{"compound": "Sr2AgZn", "space_group": "P4/mmm", "method": "DFT (PBEsol)", "resistivity–mean free path product in the basal plane [10⁻¹⁶ Ω m²]": 11.88, "ρ_0λ along c [10⁻¹⁶ Ω m²]": 12.65, "VRH Poisson's ratio": 0.262, "aggregate compressional wave velocity V_P [km s⁻¹]": 3.230, "polycrystalline shear wave velocity [km s⁻¹]": 1.834, "Debye temperature Θ_D from the average sound velocity [K]": 199.3}
{"compound": "HfZrCu2", "space_group": "P4mm", "method": "r2SCAN meta-GGA", "resistivity–mean free path product in the basal plane [10⁻¹⁶ Ω m²]": 9.884, "ρ_0λ along c [10⁻¹⁶ Ω m²]": 15.97}
{"compound": "Ti2RuPtGa2", "space_group": "P-6m2", "method": "DFT (PBEsol)", "resistivity–mean free path product in the basal plane [10⁻¹⁶ Ω m²]": 12.94, "ρ_0λ along c [10⁻¹⁶ Ω m²]": 8.755, "VRH Poisson's ratio": 0.375, "aggregate compressional wave velocity V_P [km s⁻¹]": 4.988, "polycrystalline shear wave velocity [km s⁻¹]": 2.234, "Debye temperature Θ_D from the average sound velocity [K]": 307.2}
{"compound": "Zr2In2N", "space_group": "R-3m", "method": "DFT (PBEsol)", "resistivity–mean free path product in the basal plane [10⁻¹⁶ Ω m²]": 15.65, "ρ_0λ along c [10⁻¹⁶ Ω m²]": 19.63, "VRH Poisson's ratio": 0.289, "aggregate compressional wave velocity V_P [km s⁻¹]": 4.997, "polycrystalline shear wave velocity [km s⁻¹]": 2.723, "Debye temperature Θ_D from the average sound velocity [K]": 340.1}
{"compound": "TaPt2", "space_group": "I4/mmm", "method": "r2SCAN meta-GGA", "resistivity–mean free path product in the basal plane [10⁻¹⁶ Ω m²]": 14.09, "ρ_0λ along c [10⁻¹⁶ Ω m²]": 14.87}
{"compound": "YRuSi", "space_group": "P4/nmm", "method": "DFT (PBEsol)", "resistivity–mean free path product in the basal plane [10⁻¹⁶ Ω m²]": 15.76, "ρ_0λ along c [10⁻¹⁶ Ω m²]": 16.06, "VRH Poisson's ratio": 0.266, "aggregate compressional wave velocity V_P [km s⁻¹]": 5.524, "polycrystalline shear wave velocity [km s⁻¹]": 3.118, "Debye temperature Θ_D from the average sound velocity [K]": 388.7}